When K_i in amorphous tellurium-oxygen (33.3 at.% Te and 66.7 at.% O) is calculated with DFT-HSE06 (remark: this method missed its lab check; a learned potential made the glass; only 3 of 6 sites gave a value), the SD of vertical charge transition level from E_VBM across defect sites (q: 0 → +1) is 0.38 eV.
We ran DFT-HSE06 on Ag_In in amorphous indium-gallium-zinc-oxygen (14.3 at.% In, 14.3 at.% Ga, 14.3 at.% Zn and 57.1 at.% O) (remark: this method missed its lab check; a learned potential made the glass) and found that its SD of vertical charge transition level from E_VBM across defect sites (q: +1 → 0) is 0.46 eV, its SD of vertical charge transition level from E_VBM across defect sites (q: -1 → 0) is 0.33 eV and its SD of vertical charge transition level from E_VBM across defect sites (q: -2 → -1) is 0.13 eV.
When C_i in amorphous zinc-tin-oxygen (20 at.% Zn, 20 at.% Sn and 60 at.% O) is calculated with DFT-HSE06 (remark: this method missed its lab check; a learned potential made the glass; only 2 of 6 sites gave a value), the SD of vertical charge transition level from E_VBM across defect sites (q: -1 → 0) is 0.29 eV and the SD of vertical charge transition level from E_VBM across defect sites (q: -4 → -3) is 0.58 eV.
We ran DFT-HSE06 on Si_O in amorphous yttrium-oxygen (40 at.% Y and 60 at.% O) (remark: this method missed its lab check; a learned potential made the glass) and found that its SD of vertical charge transition level from E_VBM across defect sites (q: +1 → +2) is 0.24 eV, its SD of vertical charge transition level from E_VBM across defect sites (q: +1 → 0) is 0.25 eV, its SD of vertical charge transition level from E_VBM across defect sites (q: 0 → +1) is 0.36 eV, its SD of vertical charge transition level from E_VBM across defect sites (q: -1 → 0) is 0.26 eV, its SD of vertical charge transition level from E_VBM across defect sites (q: -1 → -2) is 0.21 eV and its SD of vertical charge transition level from E_VBM across defect sites (q: -2 → -1) is 0.35 eV.
When S_Si in amorphous silicon-oxygen (33.3 at.% Si and 66.7 at.% O) is calculated with DFT-HSE06 (remark: this method missed its lab check; a learned potential made the glass; HSE06 spreads holes too much in silica; often inside a band), the SD of vertical charge transition level from E_VBM across defect sites (q: +1 → +2) is 0.25 eV.